First-principles data

| Crystal | Space group | Method | Total magnetic moment [μB/formula unit] |
|---|---|---|---|
| AcPtP | I41md | r²SCAN | 0.00 |